Calculated properties

compound	symmetry	case	theory	remark	result
Pd7Pt	Fm-3m, no. 225	-	DFT (r2SCAN)	-	Curie temperature TC 324 K; mean-field ordering temperature 398 K; Weiss temperature θW 397 K; bandwidth of the spin-wave dispersion 781 meV
Sr4GaGe3	Pmm2, no. 25	-	DFT (r2SCAN)	-	maximum ρλ over the transport axes 809 ×10⁻¹⁶ Ω m²
Fe2Pd3Au	P4/mmm, no. 123	-	DFT (r2SCAN)	-	wavenumber of the lowest-lying optical phonon at the Brillouin zone centre (negative if imaginary) 61.46 cm^-1
Hf2Mn3Ga (10-10) surface	P63/mmc, no. 194	d_slab = 4.2 Å	hybrid DFT (HSE06)	-	vacuum work function 4.18 eV
Pt0.65Mo0.35Se2	P-3m1	random alloy	r2SCAN+rVV10	-	energy of mixing 27.3 meV per atom; regular-solution coefficient of the mixing energy 0.360 eV per shared site; net spin moment ms 0.00 μB/atom; ρ_calc 8.04 g cm⁻³; excess volume over the linear Vegard interpolation between end members 3.6 %
Tl2Sr3O4	P-3m1	-	hybrid DFT (HSE06)	-	calculated Eg^dir 2.85 eV; calculated band gap including spin-orbit coupling 2.72 eV
F-43m GaAs(111)A on R-3c Al2O3(0001), fit 2	-	-	r2SCAN+rVV10	-	work of separation per unit area 0.974 J/m²; smallest cross-interface atomic separation 2.17 Å; interface dipole Δ 1.35 eV
AgMnAlTe3	Cm, no. 8	-	PBEsol+U	not the ground state; doubtful	orientationally averaged effective hole mass (harmonic average) 0.207 m0
CrMn2GeN	P-4m2	-	r2SCAN with spin–orbit coupling	-	magnetic anisotropy constant K -0.21 MJ/m³; magnetocrystalline anisotropy (MCA) -0.028 meV per magnetic atom
wurtzite GaN	P63mc	Be on Ga's site next to F on N's site	hybrid DFT (HSE06)	-	metastable (0/-1) charge transition level above the VBM 2.68 eV; metastable (0/-1) charge transition level below the CBM 0.51 eV
Pb4SnSe2Te3	R3m, no. 160	-	HISS	-	calculated smallest direct gap 1.013 eV
Y6GeP2Se3	P-1, no. 2	-	DFT (r2SCAN)	-	unit-cell parameter a 4.063 Å; lattice parameter b 8.189 Å; unit-cell parameter c 9.139 Å
rhodium(IV) fluoride	Fdd2, no. 43	-	DFT (r2SCAN)	-	Curie temperature TC 13 K; mean-field ordering temperature 18 K; Weiss temperature θW 18 K; bandwidth of the spin-wave dispersion 17 meV; spin-wave stiffness constant D 23 meV Å²; exchange stiffness constant 0.14 pJ/m
scheelite-type hafnium(IV) silicate	I41/a, no. 88	temp. 600 K	DFT (r2SCAN)	-	50% thermal conductivity accumulation frequency at 100 nm grain size 100 cm^-1; 90% thermal conductivity accumulation frequency at 100 nm grain size 474 cm^-1
ReIr3 (20-21) surface	P63/mmc, no. 194	-	DFT (r2SCAN)	-	surface energy 2.96 J/m²
CeHf3O8	P-1, no. 2	O_{i} defect, growth conditions giving the lowest defect formation energy	r2SCAN with HSE06 band edges	-	defect formation enthalpy with the Fermi energy at midgap 2.27 eV
TiMo2	Fmmm, no. 69	-	DFT (r2SCAN)	-	plasma frequency 6.96 eV; root mean square (RMS) electron velocity on the Fermi surface 5.55 ×10⁵ m/s; resistivity–mean free path product (ρλ) 6.15 ×10⁻¹⁶ Ω m²; lowest plasma frequency ωp 6.24 eV; maximum plasma frequency 7.56 eV; ρλ along the most favorable axis 4.93 ×10⁻¹⁶ Ω m²
C14H34N4O4	P-1, no. 2	-	r2SCAN+rVV10	-	N 2p electron count per atom (filled states) 4.2; occupied N 2p band centre relative to the VBM -4.48 eV
AuZn8Ga2	C2/m, no. 12	-	DFT (r2SCAN)	-	plasma frequency 6.15 eV; root mean square (RMS) electron velocity on the Fermi surface 9.90 ×10⁵ m/s; resistivity–mean free path product (ρλ) 13.7 ×10⁻¹⁶ Ω m²; lowest plasma frequency ωp 4.73 eV; maximum plasma frequency 7.59 eV; ρλ along the most favorable axis 9.48 ×10⁻¹⁶ Ω m²
La3ZnO (011) surface	Imma, no. 74	top layer half a plane of O, then La	r2SCAN+rVV10	-	directionally averaged tensile surface stress 1.2 N/m
NdAuAs2	Pnma, no. 62	-	DFT (r2SCAN)	-	elastic constant C44 58.5 GPa; elastic constant C55 38.0 GPa; elastic constant C66 38.7 GPa
AgAu2GeSe4	I222, no. 23	-	r2SCAN+rVV10	-	average volume of silver atoms by Bader partitioning 20.4 Å³; average volume of gold atoms by Bader partitioning 24.8 Å³; average volume of germanium atoms by Bader partitioning 14.7 Å³; average volume of selenium atoms by Bader partitioning 26.2 Å³
Sr2PtAl3	P63/mmc, no. 194	-	DFT (r2SCAN)	-	absorption cross section per unit volume of a small sphere in water from 400 to 700 nm 15 μm²/μm³; absorption cross section per unit volume of a small sphere in water from 700 to 1350 nm 6.2 μm²/μm³
tetragonal molybdenum dioxide (100)/orthorhombic Y3TaO7(110) junction	-	-	r2SCAN+rVV10	-	smallest cross-interface atomic separation 1.85 Å; interface dipole Δ 2.13 eV